Computed values

formula & symmetry & theory & result & expt. \\
\hline
trinickel phosphide & P4₂/n & r²SCAN & bulk modulus B 220 GPa & Ni3P (schreibersite, I-4): bulk modulus = 195 GPa (298 K, isothermal, third-order Birch-Murnaghan fit, powder and single-crystal data, synchrotron XRD compression) \\
ordered B₂SeS₂ & R3̄ & r²SCAN+rVV10 & net spin moment 0.0 Bohr magnetons per atom & - \\
Co₃Ni₄ & I4/mmm & r²SCAN & square root of the c-axis mean-square displacement (MSD) of Co at 298 K 0.064 Å; root mean square atomic displacement (Co, ⊥ c, 298 K) 0.064 Å; square root of the c-axis mean-square displacement (MSD) of Ni at 298 K 0.063 Å; root mean square atomic displacement (Ni, ⊥ c, 298 K) 0.062 Å & - \\
Co₂TeO₃ & C2/c & r²SCAN+U & hole effective mass at 4 degrees from the crystallographic c direction 0.39 mₑ; hole effective mass along the b axis 6.1 mₑ; hole effective mass mh* at 4° from the (100) normal 11 mₑ & - \\